[HSE06 hybrid DFT] tetragonal CsLiHgTe2 (space group I-4m2), Fe substitutional on Li (Fe_{Li}) (remark: further charges may be stable): trap level Et − Ev (2+/+) = 0.01 eV, trap depth Ec − Et (2+/+) = 1.49 eV
[HSE06 hybrid DFT] normal spinel magnesium indium sulfide, Al substitutional on Mg (Al_{Mg}): trap level Et − Ev (+/0) = 2.70 eV, trap depth Ec − Et (+/0) = 0.05 eV
[r2SCAN meta-GGA] baddeleyite (zirconium oxide), O-Cl pair (O_{i}–Cl_{O}): trap level Et − Ev (+/−) = 1.34 eV, trap level Et − Ev (−/2−) = 4.28 eV
[HSE06 hybrid DFT] Ag2MgGeS4 (space group I-4), S vacancy (remark: further charges may be stable): trap level Et − Ev (2+/0) = 0.76 eV, trap depth Ec − Et (2+/0) = 1.67 eV